{"compound": "Ta₅Rh₄Pd", "space_group": "P4/mmm, #123", "method": "r2SCAN meta-GGA", "energy above hull [meV/atom]": 42, "cohesive energy [eV/atom]": 7.02, "states at Fermi level [per eV per atom]": 0.73, "unenhanced Sommerfeld coefficient [mJ/(mol K²)]": 17.1, "density [g/cm³]": 15.04, "formation energy with spin-orbit coupling [eV/atom]": -0.458}
{"compound": "Ti7As2S2", "space_group": "Imm2", "method": "r2SCAN meta-GGA", "energy above hull [meV/atom]": 68, "cohesive energy [eV/atom]": 5.11, "states at Fermi level [per eV per atom]": 0.54, "unenhanced Sommerfeld coefficient [mJ/(mol K²)]": 14.0, "density [g/cm³]": 5.41}